DFT results

formula, symmetry, functional, remark, formation energy from the elements [eV/atom], experiment
Ag2GeS3, Cmc21, PBE, -, -0.2, "formation enthalpy -0.342 eV/atom (298 K, EMF)"
Ag2Te3, Fdd2, r²SCAN+rVV10, -, 0.1, -
Cs-K-Ga-Pb compound CsKGa2Pb2, P4mm, AM05, doubtful: it includes the strain energy of another functional's geometry, -0.2, -
palladium gold telluride Pd8Au2Te, C2/m, r2SCAN, -, -0.1, -
Cr3Ir13, Amm2, r2SCAN, doubtful, -0.1, -
Ba-Mg-Ag compound BaMgAg, I4/mmm, HSE06, doubtful: it includes the strain energy of another functional's geometry, -0.2, -
cesium silver cerium chloride Cs2AgCeCl6, Fm-3m, r²SCAN+U, -, -2.2, -
cubic Na3SbS4, -, r2SCAN, -, -0.9, -
La2Y2PSbBi2, P2/m, optB88-vdW, doubtful: it includes the strain energy of another functional's geometry, -1.2, -
Cd-Co-Al compound CdCo3Al2, P4/mmm, HSE06, doubtful: it includes the strain energy of another functional's geometry, -0.1, -
Al3SbO6, R-3, r²SCAN+rVV10, -, -2.9, -
Ca-Ag-Sn compound Ca2Ag2Sn, C2/c, r2SCAN, -, -0.5, -
holmium tungsten carbide HoWC2, Pnma, r2SCAN, -, -0.4, -
CaV4O6, Cmcm, r2SCAN, -, -2.6, -
Ba-Pd compound BaPd2, P6/mmm, r2SCAN, -, -0.5, -
Ga4In2Te5Se, Cm, r2SCAN, doubtful: it includes the strain energy of another functional's geometry, -0.5, -